{"compound": "Cu3PTe4", "space_group": "P-43m, No. 215", "method": "PBEsol", "polycrystalline Poisson's ratio ν (Hill average)": 0.367, "longitudinal wave velocity of the polycrystalline aggregate [km s⁻¹]": 3.790, "polycrystalline shear wave velocity [km s⁻¹]": 1.734, "elastic Debye temperature θ_D [K]": 198.8}
{"compound": "IrCaLiH6", "space_group": "F-43m, No. 216", "method": "N12", "polycrystalline Poisson's ratio ν (Hill average)": 0.244, "longitudinal wave velocity of the polycrystalline aggregate [km s⁻¹]": 4.297, "polycrystalline shear wave velocity [km s⁻¹]": 2.500, "elastic Debye temperature θ_D [K]": 394.7}
{"compound": "GaCa3O", "space_group": "Pm-3m, No. 221", "method": "PBEsol", "polycrystalline Poisson's ratio ν (Hill average)": 0.331}